[GFN1-xTB (tight binding)] Ga₂In₃AlN₆ (Amm2, no. 38): volume of the unit cell (Z = 2) = 298.7 Å³
[PBE] ordered Hf₀.₅Ti₀.₅N (P4/mmm, no. 123): conventional cell volume = 129.4 Å³, number of atoms in the cell = 12
[r2SCAN] NiAgBi₂ (P-3m1, no. 164): unit cell volume (4 atoms) = 90.33 Å³, volume per atom = 22.58 Å³
[PBE] Mn₂ZrSnO₆ (R3, no. 146): conventional cell volume (hexagonal axes, 30 atoms) = 367.0 Å³
[HSE06] Hf₂GaN (Cm, no. 8): unit-cell volume = 124.1 Å³, number of atoms in the cell = 8, volume per atom = 15.51 Å³
[r2SCAN] Cs3Ag2Cl3IBr (I-4m2): volume of the conventional unit cell = 785.8 Å³, number of atoms in the cell = 20
[rev-vdW-DF2] W₃MoSe₅Te₃ (P3m1, no. 156): unit cell volume = 268.7 Å³, number of formula units Z = 1
[r2SCAN+rVV10] Cu3SnO4 (Pnnm): volume of the unit cell = 197.4 Å³, number of formula units Z = 2, volume per atom = 12.34 Å³
[r2SCAN+rVV10] GeClI (Pnma, no. 62): conventional cell volume (12 atoms) = 362.8 Å³
[r2SCAN] Ni₃SnS₄ (C2, no. 5): unit cell volume (Z = 2) = 291.2 Å³
[PBEsol] ordered Hf₀.₇₅Zr₀.₂₅Fe (P4/mmm, no. 123): cell volume = 119.7 Å³, number of atoms in the cell = 8
[r2SCAN] YSeS (Immm, no. 71): unit cell volume = 287.8 Å³, number of atoms in the cell = 12
[r2SCAN] Cu5GaO4 (R-3m): cell volume (hexagonal axes, 240 atoms) = 2801 Å³
[HSE06] Cu₂Ga₂Se₂TeS (C2, no. 5): unit cell volume = 361.1 Å³, number of formula units Z = 2
[HSE06+D3] K₂Au₂SnS₄ (P-1, no. 2): unit cell volume (18 atoms) = 459.0 Å³
[r2SCAN] ScFe2BC (Cmcm): volume of the unit cell = 214.6 Å³, number of atoms in the cell = 20